{"compound": "C36H34N2", "space_group": "P-1", "method": "r²SCAN+rVV10", "electron density-of-states effective mass [m_e]": 10, "300 K effective density of conduction-band states NC [per cm³]": 8.1e+20, "spacing of the two lowest CBs [eV]": 0.33, "hole effective mass [m_e]": 2.7, "mdh* [m_e]": 4.4, "valence band effective density of states Nv at room temperature [per cm³]": 2.3e+20}
{"compound": "AuPS4", "space_group": "P-1", "method": "r²SCAN+rVV10", "electron density-of-states effective mass [m_e]": 1.4, "300 K effective density of conduction-band states NC [per cm³]": 4.2e+19, "spacing of the two lowest CBs [eV]": 0.30, "hole effective mass [m_e]": 1.4, "mdh* [m_e]": 1.3, "valence band effective density of states Nv at room temperature [per cm³]": 3.9e+19}
{"compound": "silver gallium telluride AgGa4Te7", "space_group": "Pmn21", "method": "r²SCAN+rVV10", "electron density-of-states effective mass [m_e]": 3.6, "300 K effective density of conduction-band states NC [per cm³]": 1.7e+20, "energy offset of the next same-spin conduction band [eV]": 0.00, "hole effective mass [m_e]": 0.71, "mdh* [m_e]": 2.8, "valence band effective density of states Nv at room temperature [per cm³]": 1.2e+20}
{"compound": "LaAg2BiO2Se2", "space_group": "P4mm", "method": "r2SCAN", "electron density-of-states effective mass [m_e]": 0.24, "300 K effective density of conduction-band states NC [per cm³]": 2.9e+18, "spacing of the two lowest CBs [eV]": 2.00, "hole effective mass [m_e]": 0.92, "mdh* [m_e]": 3.8, "valence band effective density of states Nv at room temperature [per cm³]": 1.8e+20}